Computed values

Formula & Symmetry & Case & Method & Remark & Result \\
\hline
pseudocubic Si$_{3}$P$_{4}$ & P$\bar{4}$3m & point defect Ge$_{P}$ & r2SCAN with HSE06 band edges & - & donor level (+/0) above E$_{v}$ 0.53 eV; donor level (+/0) below E$_{c}$ 0.49 eV \\
orthorhombic Nd$_{3}$NSe$_{3}$ (100) & Pnma & - & r2SCAN & 4f levels left out & surface ionization energy 5.1 eV \\
rhombohedral AsSb$_{3}$Se$_{4}$Te$_{2}$ & R3m & - & rVV10 & - & ΔE$_{f}$ -0.1 eV/atom \\
cubic Ge$_{3}$Sb$_{4}$O$_{12}$ & I$\bar{4}$3d & at a temperature of 600 K & r2SCAN & - & frequency at which the normalised accumulated lattice thermal conductivity reaches 50% 34 1/cm \\
C16H10N2O3 & P-1 & - & r2SCAN+rVV10 & - & m$_{e}$* at 15° from [111] 5.1 m_e; m$_{e}$* at 16° from [11$\bar{1}$] 8.3 m_e; m$_{e}$* at 10° from [1$\bar{1}$0] 37 m_e \\
Hf2SSe3 & Pmn21 & sheet, 3 layers & r2SCAN+D3(BJ) & - & cleavage energy 0.3 J/m² \\
cubic cadmium manganese oxide (Cd$_{3}$Mn$_{5}$O$_{8}$) & I$\bar{4}$3m & - & r2SCAN+U & - & largest atom-resolved magnetic moment 4.03 μ_B; magnetization 0.00 T; lowest energy among non-FM spin configurations, referenced to FM -81 meV per magnetic atom \\
orthorhombic PrFe(CN)$_{6}$·4H$_{2}$O & Cmcm & - & r2SCAN+rVV10 & - & electron effective mass 6.80 m_e \\
tetragonal Ca$_{6}$PdAg intermetallic & I4/mmm & - & r2SCAN & - & ΔE$_{f}$ -0.2 eV/atom \\
orthorhombic hafnia (HfO$_{2}$) & Pca2$_{1}$ & (Zr$_{Hf}$–O$_{i}$) defect complex & HSE06 & the host may rearrange around Zr_Hf–O_i(+2); shallow levels aren't counted & highest stable charge state 2 e \\
MgMnCo2 & P4/mmm & -1.5% biaxial strain in the (001) plane & PET-OMat-S (machine-learned potential) & - & energy difference ΔE with respect to the unstrained lattice 4.283 meV/atom; mean in-plane stress σ$_{∥}$ (positive = tensile) -3.485 GPa \\
Pnnm PtGe2(010) on Fddd TiSi2(111) & - & - & r2SCAN+rVV10 & - & ideal work of separation (W$_{sep}$) 1.94 J/m²; shortest distance across the interface 2.34 Å; ΔΦ (PtGe$_{2}$ relative to TiSi$_{2}$) 0.20 eV \\